Calculated properties

## V4SbSe8 in I-4m2, #119
r2SCAN meta-GGA results
electronic density of states N(EF) with SO coupling: 0.27 per eV per atom

## monoclinic HfO2 in P21/c, Lu on Hf's site next to N on O's site
r2SCAN meta-GGA results
remark: the host may rearrange around Lu_Hf–N_O(+1)
(+/2-) transition level above the valence band: 1.26 eV

## Ag2CuAsO4 in P1, #1, As on the Cu site, in the growth that favours it most
r2SCAN with HSE06 band edges results
remark: further charges may be stable
formation energy in the +2 charge state with the Fermi level at the valence band maximum: 0.46 eV

## MnCrTeO6 in C2/c, #15
r2SCAN+U results
modulus of rigidity: 69.7 GPa
elastic modulus: 181 GPa
Poisson ratio: 0.30
D_calc: 5.69 g/cm³
incompressibility K: 142 GPa
universal anisotropic index: 0.99

## Ca4PtO6 in R-3c, #167
r2SCAN meta-GGA results
pressure coefficient of the highest-frequency mode: 5.0 cm-1/GPa
Grüneisen constant of the highest-frequency vibration: 0.95
smallest Gruneisen parameter of phonon modes at 50 cm-1 and above: 0.61
K: 118 GPa

## SiC in P63mc, Mo migration by the interstitial mechanism, 4H, charge 0
r2SCAN meta-GGA results
remark: The lowest form's or the saddle's largest moves, in the smaller cell and then in HSE06, add up to over 0.8 Å, so HSE06's value is less sure; If the spin changes on the way, to 2 unpaired electrons, the barrier in r2SCAN could be as low as 3.34 eV
migration energy for two-dimensional diffusion in the (0 0 1) plane: 3.50 eV
upper limit on E_mig for 3D diffusion: 4.35 eV

## Sn2GeO6 in P42/mnm, gap: HSE06, wavelength: 589, thickness: 500
an independent-particle absorption spectrum (r2SCAN, shifted to HSE06's gap) results
calculated absorption onset offset E_onset − Eg: 0.76 eV
index of refraction n for 589 nm light: 1.97
birefringence at 589 nm: 0.072

## VNbMoP3 in R3, #146, -0.8% biaxial strain in the (0001) plane
HSE06 hybrid DFT results
softest optical mode frequency at q = 0 (negative if unstable): 213.8 cm^-1

## InAlPSb in R3m, #160, -1.2% uniaxial strain along [1-100]
r2SCAN meta-GGA results
softest optical mode frequency at q = 0 (negative if unstable): 32.50 cm^-1

## Ba3Ge2N2 in P21/m, #11
r2SCAN + spin-orbit coupling results
remark: The undoped crystal's own electrons and holes change the coefficient by 10 μV/K or more up to 10²¹ per cm³ at 300 K, up to 10²¹ at 600 K and up to 10²¹ at 900 K, and the second set's often at heavier doping and lower temperature too. Those values, of which some even have their sign reversed, hang on the overlap, and on giving electrons and holes the same relaxation time. r2SCAN can close a real gap. HSE06 gives these bands no gap
Seebeck coefficient along the maximum-conductivity direction at zero doping and T = 300 K: -7 μV K⁻¹
Seebeck coefficient along the maximum-conductivity direction at zero doping and T = 600 K: -14 μV K⁻¹
Seebeck coefficient along the maximum-conductivity direction at zero doping and T = 900 K: -22 μV K⁻¹
Seebeck coeff. (intrinsic, 2nd most conductive direction, 300 K): -1 μV K⁻¹
Seebeck coeff. (intrinsic, 2nd most conductive direction, 600 K): -5 μV K⁻¹
Seebeck coeff. (intrinsic, 2nd most conductive direction, 900 K): -11 μV K⁻¹

## NaLaCd2O4 in I4/mmm, #139
HSE06 hybrid DFT results
calculated E_gap: 1.67 eV

## Mg2ZnS3 in Cc, #9
r2SCAN meta-GGA results
modulus of rigidity: 24.6 GPa
elastic modulus: 65.5 GPa
Poisson ratio: 0.33
D_calc: 2.69 g/cm³
incompressibility K: 65.4 GPa
universal anisotropic index: 1.2